Simulation summary

Within r2SCAN+rVV10 with HSE06 band edges, P-3m1 Mg3Sb2(10-11) on Pn-3m SiC2N4(111) is found to have a valence offset (film less substrate) of 3.35 eV and a conduction offset (film less substrate) of -1.69 eV.